Calculated properties

crystal, space group, method, result
tetragonal WOBr4 (tungsten tetrabromide oxide), "I4/m, no. 87", r2SCAN+rVV10, zz component of the W electric-field-gradient tensor in its principal axis system -49.2 ×10²¹ V/m²; tungsten electric field gradient (EFG) asymmetry parameter 0.00; zz component of the O electric-field-gradient tensor in its principal axis system 0.51 ×10²¹ V/m²; oxygen electric field gradient (EFG) asymmetry parameter 0.00; absolute value of the nuclear quadrupole coupling constant of oxygen 0.314 MHz; highest-frequency O NQR line 0.094 MHz
RbKPdH2, I4mm, r2SCAN, zz component of the Rb electric-field-gradient tensor in its principal axis system 4.81 ×10²¹ V/m²; rubidium electric field gradient (EFG) asymmetry parameter 0.00; absolute value of the nuclear quadrupole coupling constant of rubidium 15.5 MHz; highest-frequency Rb NQR line 7.76 MHz; zz component of the K electric-field-gradient tensor in its principal axis system 2.22 ×10²¹ V/m²; potassium electric field gradient (EFG) asymmetry parameter 0.00
cubic Ba6Sr2NiRh intermetallic, "Fm-3m, no. 225", r2SCAN, zz component of the Ba electric-field-gradient tensor in its principal axis system -5.66 ×10²¹ V/m²; barium electric field gradient (EFG) asymmetry parameter 0.00; absolute value of the nuclear quadrupole coupling constant of barium 32.3 MHz; highest-frequency Ba NQR line 16.2 MHz; zz component of the Sr electric-field-gradient tensor in its principal axis system 0.00 ×10²¹ V/m²; zz component of the Ni electric-field-gradient tensor in its principal axis system 0.00 ×10²¹ V/m²
tetragonal barium platinum tin germanide Ba2Pt3Sn4Ge, "P-4m2, no. 115", r2SCAN, zz component of the Ba electric-field-gradient tensor in its principal axis system -4.09 ×10²¹ V/m²; barium electric field gradient (EFG) asymmetry parameter 0.27; absolute value of the nuclear quadrupole coupling constant of barium 23.4 MHz; highest-frequency Ba NQR line 11.8 MHz; zz component of the Ge electric-field-gradient tensor in its principal axis system -14.9 ×10²¹ V/m²; germanium electric field gradient (EFG) asymmetry parameter 0.00
hexagonal TlV3O6(SeO3)2, "P6_3, no. 173", r2SCAN+rVV10, zz component of the Tl electric-field-gradient tensor in its principal axis system 3.19 ×10²¹ V/m²; thallium electric field gradient (EFG) asymmetry parameter 0.00; zz component of the V electric-field-gradient tensor in its principal axis system -5.70 ×10²¹ V/m²; vanadium electric field gradient (EFG) asymmetry parameter 0.71; absolute value of the nuclear quadrupole coupling constant of vanadium 7.16 MHz; highest-frequency V NQR line 1.45 MHz
CaAgAu4, F-43m, r2SCAN, zz component of the Ca electric-field-gradient tensor in its principal axis system 0.00 ×10²¹ V/m²; zz component of the Ag electric-field-gradient tensor in its principal axis system 0.00 ×10²¹ V/m²
tetragonal strontium palladium tin germanide SrPdSnGe2, "I4mm, no. 107", r2SCAN, zz component of the Sr electric-field-gradient tensor in its principal axis system 0.88 ×10²¹ V/m²; strontium electric field gradient (EFG) asymmetry parameter 0.00; absolute value of the nuclear quadrupole coupling constant of strontium 6.46 MHz; highest-frequency Sr NQR line 1.08 MHz; zz component of the Pd electric-field-gradient tensor in its principal axis system -0.85 ×10²¹ V/m²; palladium electric field gradient (EFG) asymmetry parameter 0.00
EuAtBr, Pnma, r2SCAN+rVV10, zz component of the Br electric-field-gradient tensor in its principal axis system 4.47 ×10²¹ V/m²; bromine electric field gradient (EFG) asymmetry parameter 0.30; absolute value of the nuclear quadrupole coupling constant of bromine 33.4 MHz; highest-frequency Br NQR line 16.9 MHz
monoclinic Nb2RhPd6 intermetallic, "C2/m, no. 12", r2SCAN, zz component of the Nb electric-field-gradient tensor in its principal axis system 1.35 ×10²¹ V/m²; niobium electric field gradient (EFG) asymmetry parameter 0.91; absolute value of the nuclear quadrupole coupling constant of niobium 10.5 MHz; highest-frequency Nb NQR line 1.62 MHz; zz component of the Rh electric-field-gradient tensor in its principal axis system -10.4 ×10²¹ V/m²; rhodium electric field gradient (EFG) asymmetry parameter 0.32
monoclinic LaCoGa intermetallic, "P2_1/c, no. 14", r2SCAN, zz component of the La electric-field-gradient tensor in its principal axis system 17.9 ×10²¹ V/m²; lanthanum electric field gradient (EFG) asymmetry parameter 0.17; absolute value of the nuclear quadrupole coupling constant of lanthanum 89.3 MHz; highest-frequency La NQR line 19.1 MHz; zz component of the Co electric-field-gradient tensor in its principal axis system 10.3 ×10²¹ V/m²; cobalt electric field gradient (EFG) asymmetry parameter 0.24
Fr2Rb2CuO2, C2/m, r2SCAN+rVV10, zz component of the Cu electric-field-gradient tensor in its principal axis system -11.1 ×10²¹ V/m²; copper electric field gradient (EFG) asymmetry parameter 0.06; absolute value of the nuclear quadrupole coupling constant of copper 59.3 MHz; highest-frequency Cu NQR line 29.7 MHz; zz component of the O electric-field-gradient tensor in its principal axis system 5.44 ×10²¹ V/m²; oxygen electric field gradient (EFG) asymmetry parameter 0.10
monoclinic barium aluminum bromide BaAl2Br8, "P2/c, no. 13", r2SCAN+rVV10, zz component of the Ba electric-field-gradient tensor in its principal axis system 4.02 ×10²¹ V/m²; barium electric field gradient (EFG) asymmetry parameter 0.69; absolute value of the nuclear quadrupole coupling constant of barium 22.9 MHz; highest-frequency Ba NQR line 12.3 MHz; zz component of the Al electric-field-gradient tensor in its principal axis system -0.26 ×10²¹ V/m²; aluminum electric field gradient (EFG) asymmetry parameter 0.54
monoclinic lanthanum rhodium silicide La4RhSi, "C2/c, no. 15", r2SCAN, zz component of the Rh electric-field-gradient tensor in its principal axis system 17.8 ×10²¹ V/m²; rhodium electric field gradient (EFG) asymmetry parameter 0.22; zz component of the Si electric-field-gradient tensor in its principal axis system 2.70 ×10²¹ V/m²; silicon electric field gradient (EFG) asymmetry parameter 0.22
tetragonal niobium nickel silicide Nb4NiSi, "P4/mcc, no. 124", r2SCAN, zz component of the Nb electric-field-gradient tensor in its principal axis system 4.36 ×10²¹ V/m²; niobium electric field gradient (EFG) asymmetry parameter 0.08; absolute value of the nuclear quadrupole coupling constant of niobium 33.8 MHz; highest-frequency Nb NQR line 5.62 MHz; zz component of the Ni electric-field-gradient tensor in its principal axis system 3.05 ×10²¹ V/m²; nickel electric field gradient (EFG) asymmetry parameter 0.00
monoclinic Sr2Pd2Sn intermetallic, "C2/c, no. 15", r2SCAN, zz component of the Sr electric-field-gradient tensor in its principal axis system 5.37 ×10²¹ V/m²; strontium electric field gradient (EFG) asymmetry parameter 0.95; absolute value of the nuclear quadrupole coupling constant of strontium 39.6 MHz; highest-frequency Sr NQR line 6.09 MHz; zz component of the Pd electric-field-gradient tensor in its principal axis system 12.1 ×10²¹ V/m²; palladium electric field gradient (EFG) asymmetry parameter 0.30
triclinic nickel cobalt oxide NiCoO3, "P-1, no. 2", r2SCAN+U, zz component of the Ni electric-field-gradient tensor in its principal axis system 1.21 ×10²¹ V/m²; nickel electric field gradient (EFG) asymmetry parameter 0.46; absolute value of the nuclear quadrupole coupling constant of nickel 4.76 MHz; highest-frequency Ni NQR line 2.46 MHz; zz component of the Co electric-field-gradient tensor in its principal axis system -15.1 ×10²¹ V/m²; cobalt electric field gradient (EFG) asymmetry parameter 0.09
cubic cobalt palladium sulfide Co8PdS8, "Fm-3m, no. 225", r2SCAN, zz component of the Co electric-field-gradient tensor in its principal axis system -3.58 ×10²¹ V/m²; cobalt electric field gradient (EFG) asymmetry parameter 0.26; absolute value of the nuclear quadrupole coupling constant of cobalt 36.4 MHz; highest-frequency Co NQR line 7.74 MHz
orthorhombic rubidium lithium lead oxide Rb2Li14Pb3O14, "Immm, no. 71", r2SCAN, zz component of the Rb electric-field-gradient tensor in its principal axis system -3.75 ×10²¹ V/m²; rubidium electric field gradient (EFG) asymmetry parameter 0.53; absolute value of the nuclear quadrupole coupling constant of rubidium 12.1 MHz; highest-frequency Rb NQR line 6.33 MHz
Cu2AsTe4, P-42m, r2SCAN+rVV10, zz component of the Cu electric-field-gradient tensor in its principal axis system 1.01 ×10²¹ V/m²; copper electric field gradient (EFG) asymmetry parameter 0.63; absolute value of the nuclear quadrupole coupling constant of copper 5.36 MHz; highest-frequency Cu NQR line 2.85 MHz; zz component of the As electric-field-gradient tensor in its principal axis system -2.58 ×10²¹ V/m²; arsenic electric field gradient (EFG) asymmetry parameter 0.00
CaPu4O12, C2/m, r2SCAN+U, zz component of the Ca electric-field-gradient tensor in its principal axis system 2.19 ×10²¹ V/m²; calcium electric field gradient (EFG) asymmetry parameter 0.82; absolute value of the nuclear quadrupole coupling constant of calcium 2.16 MHz; highest-frequency Ca NQR line 0.430 MHz
rhombohedral cesium yttrium neptunium sulfide Cs4YNp3S8, "R-3m, no. 166", r2SCAN+rVV10, zz component of the Y electric-field-gradient tensor in its principal axis system 2.19 ×10²¹ V/m²; yttrium electric field gradient (EFG) asymmetry parameter 0.00
Pd8CuSi2, C2/m, r2SCAN, zz component of the Cu electric-field-gradient tensor in its principal axis system -1.33 ×10²¹ V/m²; copper electric field gradient (EFG) asymmetry parameter 0.46; absolute value of the nuclear quadrupole coupling constant of copper 7.09 MHz; highest-frequency Cu NQR line 3.67 MHz; zz component of the Si electric-field-gradient tensor in its principal axis system -0.75 ×10²¹ V/m²; silicon electric field gradient (EFG) asymmetry parameter 0.89
tetragonal rubidium thallium chloride RbTlCl2, "P4/mmm, no. 123", r2SCAN+rVV10, zz component of the Cl electric-field-gradient tensor in its principal axis system -2.33 ×10²¹ V/m²; chlorine electric field gradient (EFG) asymmetry parameter 0.95; absolute value of the nuclear quadrupole coupling constant of chlorine 4.60 MHz; highest-frequency Cl NQR line 2.62 MHz
orthorhombic Ta3O7F, "Cmmm, no. 65", r2SCAN, zz component of the F electric-field-gradient tensor in its principal axis system 11.1 ×10²¹ V/m²; fluorine electric field gradient (EFG) asymmetry parameter 0.15
tetragonal lanthanum chromium iron carbide LaCrFeC2, "I-4m2, no. 119", r2SCAN, zz component of the La electric-field-gradient tensor in its principal axis system -17.7 ×10²¹ V/m²; lanthanum electric field gradient (EFG) asymmetry parameter 0.00; absolute value of the nuclear quadrupole coupling constant of lanthanum 88.2 MHz; highest-frequency La NQR line 18.9 MHz; zz component of the Cr electric-field-gradient tensor in its principal axis system 4.91 ×10²¹ V/m²; chromium electric field gradient (EFG) asymmetry parameter 0.00
rhombohedral cadmium iron plutonium oxide Cd2FePuO6, "R-3, no. 148", r2SCAN+U, zz component of the Cd electric-field-gradient tensor in its principal axis system 16.4 ×10²¹ V/m²; cadmium electric field gradient (EFG) asymmetry parameter 0.00; zz component of the Fe electric-field-gradient tensor in its principal axis system 0.52 ×10²¹ V/m²; iron electric field gradient (EFG) asymmetry parameter 0.03; zz component of the O electric-field-gradient tensor in its principal axis system -4.16 ×10²¹ V/m²; oxygen electric field gradient (EFG) asymmetry parameter 0.35
CaRhPtGa2, P4/nmm, r2SCAN, zz component of the Ca electric-field-gradient tensor in its principal axis system 0.17 ×10²¹ V/m²; calcium electric field gradient (EFG) asymmetry parameter 0.00; absolute value of the nuclear quadrupole coupling constant of calcium 0.167 MHz; highest-frequency Ca NQR line 0.036 MHz; zz component of the Rh electric-field-gradient tensor in its principal axis system 8.76 ×10²¹ V/m²; rhodium electric field gradient (EFG) asymmetry parameter 0.00
orthorhombic La5YMg6 intermetallic, "Cmmm, no. 65", r2SCAN, zz component of the Y electric-field-gradient tensor in its principal axis system 0.27 ×10²¹ V/m²; yttrium electric field gradient (EFG) asymmetry parameter 0.97
orthorhombic SrMg2Ga4 intermetallic, "Immm, no. 71", r2SCAN, zz component of the Sr electric-field-gradient tensor in its principal axis system 1.14 ×10²¹ V/m²; strontium electric field gradient (EFG) asymmetry parameter 0.21; absolute value of the nuclear quadrupole coupling constant of strontium 8.37 MHz; highest-frequency Sr NQR line 1.39 MHz; zz component of the Mg electric-field-gradient tensor in its principal axis system -1.38 ×10²¹ V/m²; magnesium electric field gradient (EFG) asymmetry parameter 0.57
tetragonal Y5CuAl4 intermetallic, "P4/mmm, no. 123", r2SCAN, zz component of the Cu electric-field-gradient tensor in its principal axis system -0.56 ×10²¹ V/m²; copper electric field gradient (EFG) asymmetry parameter 0.00; absolute value of the nuclear quadrupole coupling constant of copper 2.96 MHz; highest-frequency Cu NQR line 1.48 MHz
tetragonal PdPtZn2 intermetallic, "P4/mmm, no. 123", r2SCAN, zz component of the Pd electric-field-gradient tensor in its principal axis system 6.45 ×10²¹ V/m²; palladium electric field gradient (EFG) asymmetry parameter 0.00; absolute value of the nuclear quadrupole coupling constant of palladium 103 MHz; highest-frequency Pd NQR line 30.9 MHz; zz component of the Zn electric-field-gradient tensor in its principal axis system -2.04 ×10²¹ V/m²; zinc electric field gradient (EFG) asymmetry parameter 0.00
tetragonal Nb2WMn intermetallic, "P4/mmm, no. 123", r2SCAN, zz component of the Nb electric-field-gradient tensor in its principal axis system -4.74 ×10²¹ V/m²; niobium electric field gradient (EFG) asymmetry parameter 0.53; absolute value of the nuclear quadrupole coupling constant of niobium 36.7 MHz; highest-frequency Nb NQR line 5.97 MHz; zz component of the W electric-field-gradient tensor in its principal axis system -17.0 ×10²¹ V/m²; tungsten electric field gradient (EFG) asymmetry parameter 0.00